{"compound": "SbPO4 (antimony(III) phosphate)", "space_group": "P21/m", "method": "DD-r2SCANH with spin-orbit coupling", "DD-r²SCANH Eg(min. direct) − Eg(fundamental) [eV]": 0.40}
{"compound": "Ho2O2S (holmium oxysulfide)", "space_group": "P-3m1", "method": "DD-r2SCANH", "remark": "4f levels left out", "DD-r²SCANH Eg(min. direct) − Eg(fundamental) [eV]": 0.21}
{"compound": "SnP2S6", "space_group": "R3", "method": "DD-r2SCANH with spin-orbit coupling", "DD-r²SCANH Eg(min. direct) − Eg(fundamental) [eV]": 0.19}
{"compound": "Hf2O(AsO4)2", "space_group": "C2/m", "method": "DD-r2SCANH with spin-orbit coupling", "DD-r²SCANH Eg(min. direct) − Eg(fundamental) [eV]": 0.07}
{"compound": "MgGa2SiN4", "space_group": "I-42m", "method": "DD-r2SCANH with spin-orbit coupling", "DD-r²SCANH Eg(min. direct) − Eg(fundamental) [eV]": 0.18}
{"compound": "Cd2ZnSe3", "space_group": "Imm2", "method": "DD-r2SCANH with spin-orbit coupling", "DD-r²SCANH Eg(min. direct) − Eg(fundamental) [eV]": 0.00}